When theta-CuAl₂ in I4/mcm, #140 is calculated with PBEsol, the conventional cell volume is 173.7 Å³ and the number of atoms in the cell is 12.

When Ru₃NdSi₂ in P6/mmm, #191 is calculated with PBEsol, the conventional cell volume (Z = 1) is 96.60 Å³.